Calculated properties

CsMgF3 (Pm-3m) | HSE06 (remark: without LO-TO splitting) | highest zone-center phonon: 298 cm-1
trigonal AgCuSn2 (P3m1, #156) | PBEsol (remark: without LO-TO splitting) | highest zone-center phonon: 189 cm-1
K2Li2ZrTe4 (C2/m) | r2SCAN (remark: without LO-TO splitting) | highest zone-center phonon: 365 cm-1
Ga4SbAs3 (P-43m) | PET-OMAD-S (machine-learned potential) (remark: without LO-TO splitting) | highest zone-center phonon: 245 cm-1
tetragonal BeZnS2 (P-4m2, #115) | PBEsol (remark: without LO-TO splitting) | highest zone-center phonon: 565 cm-1
rutile SnO2 (P42/mnm), +3% biaxial strain in the (001) plane | PBEsol (remark: without LO-TO splitting) | highest zone-center phonon: 684 cm-1 [observed: unstrained SnO2 (rutile, P42/mnm): highest zone-centre phonon 782 cm⁻¹ (single crystal, B2g, Raman active)]
Ta3NbC2 (P3m1) | PBEsol (remark: without LO-TO splitting) | highest zone-center phonon: 661 cm-1
CdSnS2 (R3m) | PET-MAD-S 1.6 (machine-learned potential) (remark: without LO-TO splitting) | highest zone-center phonon: 277 cm-1